Simulation summary

[DFT (r2SCAN)] intermetallic La6PdAg (I4/mmm, #139): ratio of absorption cross-section to particle volume for a small sphere suspended in water at wavelengths of 400 to 700 nm = 19 μm²/μm³, ratio of absorption cross-section to particle volume for a small sphere suspended in water at wavelengths of 700 to 1350 nm = 4.3 μm²/μm³